Computed values

At the r2SCAN+rVV10 level, Ge2SiS6 (space group C2/c) shows a mass density of 2.78 g/cm3 and a cohesive energy of 4.00 eV atom⁻¹.
According to r2SCAN meta-GGA, HgCu5 intermetallic (space group Amm2, #38) has a mass density of 10.90 g/cm3, a ⟨dNN⟩ of 2.523 angstrom, a unit-cell edge length a of 4.222 angstrom, a lattice parameter b of 2.718 angstrom, a cell parameter along the c axis of 13.77 angstrom and a shortest interatomic distance involving Hg of 2.690 angstrom.